First-principles data

orthorhombic Eu(OH)At (Pnma, orthorhombic) by HSE -> calculated electronic band gap 2.0 eV
CsEuFeO3 (Cmcm) by r2SCAN+U -> mean net atomic charge of Cs from Bader analysis 0.83 e, mean net atomic charge of Eu from Bader analysis 1.73 e, mean net atomic charge of Fe from Bader analysis 1.50 e, mean net atomic charge of O from Bader analysis -1.36 e
triclinic Pd<sub>3</sub>S<sub>8</sub> (palladium sulfide) (P-1, triclinic) by derived from r2SCAN and from the RPA on formation and cohesion (on r2SCAN's orbitals) -> formation energy difference (RPA − DFT) 0.064 eV/atom
monoclinic K<sub>2</sub>MoO<sub>3</sub>(C<sub>2</sub>O<sub>4</sub>)·H<sub>2</sub>O (P2<sub>1</sub>/c, monoclinic) by r2SCAN+U+rVV10 -> distance to the convex hull 92 meV/atom, D<sub>calc</sub> 2.72 g/cm^3
orthorhombic NaRhZrO<sub>4</sub> (sodium rhodium zirconium oxide) (Imma, orthorhombic), O self-interstitial (O<sub>i</sub>) by r2SCAN with HSE06 band edges -> E<sub>ZPL</sub> (electron capture, initial charge 0) 1.67 eV, classical CC-diagram barrier to nonradiative electron trapping by a defect of charge 0 0.00 eV
cubic Y2O3 (Ia-3), B on O's site by r2SCAN with HSE06 band edges (remark: further charges may be stable) -> PL FWHM (300 K, hole capture, initial charge +2) 0.61 eV
tetragonal ThGeSe (I4/mmm, tetragonal) by r²SCAN -> lightness (L*) 65, CIELAB a* (+ red, − green) -1, colour coordinate b* -6, CIELAB chroma 6
CaHfS3 (Pnma), Nb on Hf's site by DD-RSH-CAM -> (+/0) charge transition level above the VBM 1.32 eV, (+/0) charge transition level below the CBM 1.26 eV, (0/-) charge transition level above the VBM 1.79 eV, (0/-) charge transition level below the CBM 0.78 eV, (-/2-) charge transition level above the VBM 2.35 eV, (-/2-) charge transition level below the CBM 0.22 eV
RbAgSe4 (P212121), Rb vacancy by r2SCAN+rVV10 with HSE06 band edges (remark: further charges may be stable) -> (0/-) charge transition level above the VBM 0.12 eV, (0/-) charge transition level below the CBM 1.83 eV
CsKAuBi (Ama2) by GGA-PBEsol -> calculated electronic band gap 1.0 eV
La9Ni5O19 (Fmm2) by r2SCAN+U -> distance to the convex hull 66 meV/atom, D<sub>calc</sub> 6.51 g/cm^3
Hf6P2As (P-62m) by PET-OMat-S (machine-learned potential) -> atomic volume 18 A^3/atom
half-Heusler HfPdSn (F-43m, cubic), hole transport by r2SCAN+SOC (remark: The undoped crystal's own electrons and holes change the coefficient by 10 μV/K or more up to 10¹⁹ per cm³ at 600 K and up to 10²⁰ at 900 K, and the second set's often at heavier doping and lower temperature too. Those values, of which some even have their sign reversed, hang on the gap, and on giving electrons and holes the same relaxation time. HSE06 gives these bands a gap of 0.57 eV) -> thermopower at 300 K for a doping level of 1e+18 cm⁻³ 581 μV K⁻¹, thermopower at 300 K for a doping level of 1e+19 cm⁻³ 384 μV K⁻¹, thermopower at 300 K for a doping level of 1e+20 cm⁻³ 194 μV K⁻¹, thermopower at 300 K for a doping level of 1e+21 cm⁻³ 53 μV K⁻¹
hexagonal K<sub>5</sub>AuP<sub>2</sub> (potassium gold phosphide) (P6<sub>3</sub>/mmc, hexagonal), H interstitial (H<sub>i</sub>), in the growth that favours it most by r2SCAN+rVV10 with HSE06 band edges (remark: further charges may be stable) -> E<sub>f</sub>(q = +1, E<sub>F</sub> = E<sub>VBM</sub>) 0.16 eV, E<sub>f</sub>(q = -1, E<sub>F</sub> = E<sub>VBM</sub>) 1.43 eV, E<sub>f</sub>(q = -2, E<sub>F</sub> = E<sub>VBM</sub>) 3.39 eV
(1 0 0) orthorhombic H<sub>2</sub>MnOCl<sub>2</sub> surface (Pnma, orthorhombic), 4.4 Å film by PBEsol+U -> surface electron affinity 2.0 eV
cubic Co<sub>3</sub>O<sub>4</sub>(100) covered by tetragonal Pb<sub>2</sub>ZrTiO<sub>6</sub>(110) [perovskite (100)] by r2SCAN+rVV10 with HSE06 band edges -> valence band lineup (Pb<sub>2</sub>ZrTiO<sub>6</sub> measured from Co<sub>3</sub>O<sub>4</sub>) 1.24 eV